DFT results

YbBa3B8S16 (P422, No. 89); DFT-r2SCAN; cell volume 575.7 Å³; number of atoms in the cell 28
Au4Nb (I4/m, No. 87); HISS; cell volume 172.1 Å³; number of formula units Z 2; volume per atom 17.21 Å³
Hg2Cd4S3Se3 (P3m1); Stillinger-Weber (force field); cell volume 315.9 Å³; number of atoms in the cell 12
CdTe (Cmc21); PET-OMAD-S (machine-learned potential); cell volume (Z = 4) 274.2 Å³
HgSi2F6 (P21/c, No. 14); r²SCAN+D4; cell volume 291.4 Å³; number of formula units Z 2
NbTaCN (P3m1, No. 156); DFT-PBEsol; cell volume 43.81 Å³; number of formula units Z 1
Hg3Tl2Te4 (C2/c, No. 15); r²SCAN+D4; cell volume (36 atoms) 1210 Å³; volume per atom 33.61 Å³
C4Cl3CoO4Sn (R3); PET-OMat-S+D3(BJ) (machine-learned potential); cell volume (hexagonal axes) 788.9 Å³; number of formula units Z 3
Ta2SrBaO6 (P4/mmm, No. 123); DFT-PBEsol; cell volume 132.2 Å³; number of formula units Z 1
SnZn5Ca6 (Immm, No. 71); r²SCAN+D3(BJ); cell volume 585.5 Å³; number of formula units Z 2
silver metagermanate (Ag2GeO3) (Pmmn, No. 59); PET-OMAD-S (machine-learned potential); cell volume (12 atoms) 161.5 Å³; volume per atom 13.46 Å³
CdPb3Se4 (Amm2, No. 38); rev-vdW-DF2; cell volume 442.3 Å³; number of formula units Z 2